## monazite-type strontium selenate
PBE0 results
unit cell volume: 354.2 Å³
number of formula units Z: 4

## CdMn2SnO6 (space group R3)
PET-OMat-S (machine-learned potential) results
volume of the conventional unit cell (hexagonal axes, 30 atoms): 361.4 Å³

## TaMoC2 (space group R-3m)
PET-OMAD-S (machine-learned potential) results
unit cell volume (hexagonal axes): 126.7 Å³
number of formula units Z: 3

## Ba2Pd2LiAgZn2 (space group Pm)
HSE06 results
conventional cell volume: 202.4 Å³
number of formula units Z: 1
volume per atom: 25.30 Å³

## Nb5Ta (space group P-62m)
PBEsol results
volume of the unit cell: 108.3 Å³
number of formula units Z: 1

## YPdIn2 (space group Cmcm)
PBEsol results
unit-cell volume: 342.6 Å³
number of atoms in the cell: 16
volume per atom: 21.41 Å³

## baria (space group P6_3mc)
rev-vdW-DF2 results
cell volume (Z = 4): 193.1 Å³

## In4AlSb5 (space group I-4)
r²SCAN results
unit cell volume: 678.6 Å³
number of formula units Z: 2